Calculated properties

With PET-OMat-S (machine-learned potential), we obtain for ZrWN₂ in P6̄ a cell volume (Z = 3) of 142.7 Å³ and a volume per atom of 11.89 Å³.
With TM, we obtain for Cs2LaLuS4 in P-3m1 a cell volume (Z = 1) of 235.9 Å³ and a volume per atom of 29.48 Å³.
Calculations on ordered SnS₀.₇₅Se₀.₇₅Te₀.₅ in Pm with PBE+D3(BJ) yield a cell volume of 309.4 Å³ and a number of atoms in the cell of 12.
Calculations on Mg2NbN3 in C2/c with r2SCAN yield a cell volume of 294.2 Å³, a number of formula units Z of 4 and a volume per atom of 12.26 Å³.
With r2SCAN, we obtain for Ni₉Ga₇ in I4/mmm a cell volume (Z = 2) of 376.3 Å³.
With r2SCAN+rVV10, we obtain for NbNi₅ in Cmmm a cell volume (12 atoms) of 136.8 Å³ and a volume per atom of 11.40 Å³.
Calculations on Lu₂CoSn₄ in Cmcm with PBE yield a cell volume (Z = 4) of 644.8 Å³ and a volume per atom of 23.03 Å³.
Calculations on TiPtSi₂ in Pmc2₁ with PBE yield a cell volume of 119.7 Å³ and a number of formula units Z of 2.
Calculations on Ru₂Ni₂Cu₃ in R3m with PBEsol yield a cell volume (hexagonal axes, 21 atoms) of 248.0 Å³.
Calculations on LaLuCu2O2Se2 in P4mm with r2SCAN yield a cell volume of 135.7 Å³, a number of formula units Z of 1 and a volume per atom of 16.96 Å³.
With MACE-MPA-0 (machine-learned potential), we obtain for MoSiC2 in P-4m2 a cell volume (4 atoms) of 46.21 Å³.
Calculations on Zr₂NbCN₂ in I4mm with PBEsol yield a cell volume (12 atoms) of 139.6 Å³.
Calculations on Ca2Pd3Ge in R-3m with r2SCAN yield a cell volume (hexagonal axes) of 336.2 Å³ and a number of formula units Z of 3.
With r2SCAN, we obtain for Ni2SeO in Fmmm a cell volume of 440.9 Å³ and a number of atoms in the cell of 32.
Calculations on aphthitalite (K₁.₅Na₀.₅SO₄) with r2SCAN yield a cell volume of 202.3 Å³ and a number of atoms in the cell of 14.
Calculations on HfZrTiN2 in R3m with PBEsol yield a cell volume (hexagonal axes) of 194.3 Å³, a number of formula units Z of 3 and a volume per atom of 12.95 Å³.
Calculations on Mg₂Cd₃ZnS₆ in P2/m with r2SCAN yield a cell volume (Z = 1) of 231.2 Å³.
With HSE12s, we obtain for Ti₃Au in P4/mmm a cell volume (Z = 1) of 68.09 Å³.
Calculations on Ga₂AlAs₃ in P3m1 with PBEsol+D3 yield a cell volume of 136.5 Å³, a number of formula units Z of 1 and a volume per atom of 22.74 Å³.
With PBEsol, we obtain for α-NaVO3 in C2/c a cell volume of 563.8 Å³, a number of formula units Z of 8 and a volume per atom of 14.10 Å³.
Calculations on BaZrPd2Sb2 in P-3m1 with PBEsol yield a cell volume of 144.1 Å³ and a number of atoms in the cell of 6.
With PBE, we obtain for CuSn₄ in Ccce a cell volume (20 atoms) of 492.8 Å³ and a volume per atom of 24.64 Å³.
Calculations on ordered Ge₀.₄Si₀.₆ in R3̄m with PBE yield a cell volume (hexagonal axes) of 649.2 Å³, a number of atoms in the cell of 30 and a volume per atom of 21.64 Å³.
Calculations on rhombohedral LaAlO₃ with HSE06 yield a cell volume (hexagonal axes, 30 atoms) of 324.8 Å³.
Calculations on Hf2FeCu in P4/mmm with HISS yield a cell volume of 64.69 Å³ and a number of atoms in the cell of 4.
Calculations on ZnRh₂O₄ spinel with SevenNet-l3i5 (machine-learned potential) yield a cell volume of 647.6 Å³, a number of formula units Z of 8 and a volume per atom of 11.56 Å³.
Calculations on ordered Cd₀.₅Hg₀.₅S in P4̄m2 with r2SCAN+D3(BJ) yield a cell volume (4 atoms) of 101.7 Å³ and a volume per atom of 25.43 Å³.
With PET-OMAD-S+D3(BJ) (machine-learned potential), we obtain for MgZnCl₄ in C2/m a cell volume of 244.7 Å³ and a number of formula units Z of 2.
With PBEsol, we obtain for zincblende ZnSe in F4̄3m a cell volume of 179.2 Å³ and a number of formula units Z of 4.
With PBEsol, we obtain for CoRuF6 in P312 a cell volume (Z = 1) of 93.73 Å³.
Calculations on Zn₃PtSn₈ in Pm3̄m with r2SCAN+SOC yield a cell volume (Z = 1) of 291.2 Å³.
Calculations on Pb₈Sn₂Se₆Te₃S in Pm with PET-OMAD-S (machine-learned potential) yield a cell volume of 583.4 Å³, a number of formula units Z of 1 and a volume per atom of 29.17 Å³.